| Compound | Space group | Case | Functional | Remark | Result |
|---|---|---|---|---|---|
| Nb3TaS8 | C2/m, monoclinic | - | rVV10 | - | E_f -1.15 eV atom⁻¹ |
| LaBa2KF8 | I-4m2, tetragonal | - | r2SCAN meta-GGA | - | electron occupation of the 3p subshell per potassium atom 6.0; VBM-referenced center of mass of the occupied K 3p partial DOS -8.93 eV; electron occupation of the 5p subshell per barium atom 5.9; VBM-referenced center of mass of the occupied Ba 5p partial DOS -8.08 eV; electron occupation of the 5d subshell per lanthanum atom 0.9; VBM-referenced center of mass of the occupied La 5d partial DOS -1.46 eV |
| Al3BP3Sb | Amm2, orthorhombic | - | LAK | - | E_f -0.40 eV atom⁻¹ |
| VRaS3 | Cmc2_1, orthorhombic | - | r2SCAN meta-GGA | - | electron effective mass along the b axis 3.7 m₀; me* along a 3.9 m₀; c-axis electron effective mass 4.2 m₀ |
| AlCrSnO6 | P42nm | - | r2SCAN+U | - | site-projected magnetic moment of Cr 1.20 Bohr magnetons |
| Al7Sb5As2 | R3m, rhombohedral | - | GGA-PBEsol | - | cell volume per atom 27.5 A^3/atom |
| Ba6Na16N | Im-3m, cubic | - | r2SCAN meta-GGA | - | number of interstitial electrons per formula unit 3.37 |
| ZnPdLa3 | C2/m, monoclinic | - | r2SCAN meta-GGA | - | plasma energy 2.25 eV; r.m.s. Fermi speed 2.46 ×10⁵ m/s; electrical resistivity times electron MFP 25.7 ×10⁻¹⁶ Ω m²; minimum plasma frequency 1.79 eV; ωp,max 2.71 eV; ρλ product along the best axis 19.7 ×10⁻¹⁶ Ω m² |
| In2NiY6 | P-62m, hexagonal | - | r2SCAN meta-GGA | - | 11 component of the elastic stiffness tensor in Voigt notation 89.9 GPa; 12 component of the elastic stiffness tensor in Voigt notation 43.3 GPa; 13 component of the elastic stiffness tensor in Voigt notation 39.4 GPa; 33 component of the elastic stiffness tensor in Voigt notation 90.1 GPa; 44 component of the elastic stiffness tensor in Voigt notation 38.0 GPa |
| Pd8Mn2S | P4/mmm, tetragonal | - | r2SCAN meta-GGA | - | colour parameter L* 80; CIE 1976 a* coordinate -1; CIE 1976 b* coordinate -1; CIELAB chroma C* 1 |
| Mn2Ba2PO3F7 | P2_1/c, monoclinic | - | r2SCAN+U | - | 44 component of the elastic stiffness tensor in Voigt notation 22.9 GPa; 55 component of the elastic stiffness tensor in Voigt notation 29.4 GPa; 66 component of the elastic stiffness tensor in Voigt notation 20.3 GPa; 15 component of the elastic stiffness tensor in Voigt notation -6.0 GPa; 25 component of the elastic stiffness tensor in Voigt notation 2.2 GPa; 35 component of the elastic stiffness tensor in Voigt notation -4.1 GPa |
| Ba3Zn6Si4TeO20 | C2/m | electrons | HSE06 + SOC | - | S at carrier concentration 1e+18 cm⁻³ and T = 300 K -386 uV/K; S at carrier concentration 1e+19 cm⁻³ and T = 300 K -197 uV/K; S at carrier concentration 1e+20 cm⁻³ and T = 300 K -61 uV/K |
| TaLiF6 | Fm-3m, cubic | - | r2SCAN meta-GGA | - | cohesive energy with SOC 5.28 eV atom⁻¹ |
| SnHfGe2O8 | Cmmm, orthorhombic | (010) surface plane, film 9.9 angstroms in thickness | r2SCAN meta-GGA | - | surface formation energy 1.43 J/m^2 |
| Sn5In2V3 | C2/m, monoclinic | - | r2SCAN meta-GGA | - | volumetric mass density 7.29 g/cm³; energy above the lowest-energy combination of other phases 45 meV atom⁻¹; E_coh 3.55 eV atom⁻¹; density of states at the Fermi level 0.36 per eV per atom |
| MoNb2B6 | P6/mmm, hexagonal | - | r2SCAN meta-GGA | - | electron occupation of the 4d subshell per niobium atom 4.1; mean energy of the filled niobium 4d states measured from the Fermi level -4.57 eV; electron occupation of the 4d subshell per molybdenum atom 5.1; mean energy of the filled molybdenum 4d states measured from the Fermi level -3.89 eV; electron occupation of the 2p subshell per boron atom 2.5; mean energy of the filled boron 2p states measured from the Fermi level -6.28 eV |
| α-Ga4GeO8 | - | at a temperature of 300 K | r2SCAN meta-GGA | - | phonon frequency below which 50% of the heat is carried 82 cm^-1; phonon frequency below which 90% of the heat is carried 215 cm^-1 |
| CrCa2N3 | P-1, triclinic | (001) surface plane, top layer N, then Ca, from the bulk band edges | r2SCAN meta-GGA | - | E_vac − E_VBM 4.03 eV |
| LaB6 (111) on top of As2Te3 (100) | - | - | r2SCAN+rVV10 | this method failed a lab check: work of separation | separation work 0.38 J/m^2 |
| Cd2LiIO6 | R-3, rhombohedral | - | HSE06 hybrid DFT | - | calculated Eg^dir 3.36 eV; bandgap calculated with spin–orbit coupling (SOC) 3.36 eV; calculated smallest same-k valence-to-conduction gap with SOC 3.36 eV |
| wurtzite AlN | P63mc | C on N's site next to a vacancy of Al | r2SCAN meta-GGA | C_N–v_Al(+2) can rearrange into a lower defect; C_N–v_Al(+2) may not be converged; C_N–v_Al can rearrange into a lower defect | ε(2+/2−) − Ev 1.91 eV |
| SnLiRbO2 | C2/m, monoclinic | - | r2SCAN+rVV10 | - | nearest-neighbour bond length d(Li–O) 1.89 Å; nearest-neighbour bond length d(Sn–O) 2.02 Å; nearest-neighbour bond length d(Rb–O) 2.86 Å |
| HfO2 | - | Zr migration by the interstitial mechanism, monoclinic, charge +2 | r2SCAN meta-GGA | this method missed its lab check | energy barrier to migration along [1 0 1] 2.36 eV |
| InBiBr6 | C2, monoclinic | - | r2SCAN+rVV10 | - | mdh* 4.1 m₀; valence band effective density of states Nv at 300 K 2.1e+20 per cm³; E(VB) − E(VB−1) 0.33 eV |
| SnSr5S6 | C2/m, monoclinic | 119Sn Mössbauer spectroscopy | r2SCAN+rVV10 | - | δ(Sn) relative to CaSnO3 or SnO2 4.09 mm/s; quadrupolar splitting for Sn 0.00 mm/s; principal EFG component Vzz at the Sn site 0.049 ×10²¹ V/m²; quadrupole asymmetry parameter for tin 0.62 |
| GaMgLa | P-62m, hexagonal | - | r2SCAN meta-GGA | - | magnitude of the Mg quadrupole coupling constant 2.21 MHz; highest ν_NQR(Mg) 0.652 MHz |
| GaTi3N2 | P6_3/mmc, hexagonal | - | TM | - | calculated bandgap energy 0.00 eV |
| post-perovskite IrNaO3 | - | - | r2SCAN meta-GGA | - | nearest-neighbour bond length d(Ir–O) 1.93 Å; nearest-neighbour bond length d(Na–O) 2.36 Å |
| rhombohedral TiBaO3 | - | point defect Ru_i | r2SCAN with HSE06 band edges | further charges may be stable | E_ZPL (electron capture, initial charge +3) 2.05 eV |
| AlMnFe2 | P4mm, tetragonal | - | r2SCAN meta-GGA | - | real part of the dielectric function at 633 nm 0.22; imaginary dielectric function ε2(633 nm) 21 |
| Rb3ScAl2Sb3H3 | R3 | - | HSE06 hybrid DFT | - | E_f -0.46 eV atom⁻¹ |
| CdTlKTe2 | C2/m, monoclinic | - | r2SCAN+rVV10 | - | E_f -0.69 eV atom⁻¹ |